First-principles data

Calculations on monoclinic AlSn3Sr2 in Cm, #8 with r2SCAN yield a nearest neighbours (Al–Sn) of 2.80 Å and a nearest neighbours (Sr–Sn) of 3.41 Å.
Calculations on orthorhombic AsCaPSrZn in Cmc2_1, #36 with r2SCAN yield a nearest neighbours (Zn–As) of 2.53 Å, a nearest neighbours (Zn–P) of 2.55 Å, a nearest neighbours (Ca–As) of 2.88 Å and a nearest neighbours (Sr–As) of 3.12 Å.
With r2SCAN+rVV10, we obtain for monoclinic Cl2S2Sr3 in C2/m, #12 a nearest neighbours (Sr–S) of 2.92 Å and a nearest neighbours (Sr–Cl) of 2.96 Å.
Calculations on triclinic Pd13Se2 in P-1, #2 with r2SCAN yield a nearest neighbours (Pd–Se) of 2.41 Å and a nearest neighbours (Pd–Pd) of 2.71 Å.
With r2SCAN, we obtain for tetragonal AuCu3Ge4Y2 in P-4m2, #115 a nearest neighbours (Cu–Ge) of 2.33 Å, a nearest neighbours (Au–Ge) of 2.54 Å and a nearest neighbours (Y–Ge) of 3.13 Å.
With r2SCAN, we obtain for triclinic O5SSb in P-1, #2 a nearest neighbours (S–O) of 1.45 Å and a nearest neighbours (Sb–O) of 1.86 Å.
Calculations on monoclinic K2Ni(C4O2S2)2·2H2O in P2_1/c, #14 with r2SCAN+rVV10 yield a nearest neighbours (H–O) of 0.97 Å, a nearest neighbours (C–O) of 1.22 Å, a nearest neighbours (C–C) of 1.40 Å, a nearest neighbours (C–S) of 1.68 Å, a nearest neighbours (Ni–S) of 2.19 Å and a nearest neighbours (K–O) of 2.64 Å.
With r2SCAN, we obtain for Y3Mg3Ag2Zn in P-62m a nearest neighbours (Mg–Zn) of 2.77 Å, a nearest neighbours (Mg–Ag) of 2.97 Å and a nearest neighbours (Y–Ag) of 3.09 Å.
Calculations on Ag2AlSbSe4 in P1 with r2SCAN+rVV10 yield a nearest neighbours (Al–Se) of 2.34 Å, a nearest neighbours (Ag–Se) of 2.61 Å and a nearest neighbours (Sb–Se) of 2.64 Å.
Calculations on rhombohedral AgB2Cl8K in R-3, #148 with r2SCAN yield a nearest neighbours (B–Cl) of 1.85 Å, a nearest neighbours (Ag–Cl) of 2.79 Å and a nearest neighbours (K–Cl) of 3.45 Å.
With r2SCAN+rVV10, we obtain for orthorhombic InRaSb in Pnma, #62 a nearest neighbours (In–Sb) of 2.93 Å and a nearest neighbours (Ra–Sb) of 3.50 Å.
Calculations on monoclinic AgO4W in P2/c, #13 with r2SCAN yield a nearest neighbours (W–O) of 1.80 Å and a nearest neighbours (Ag–O) of 2.10 Å.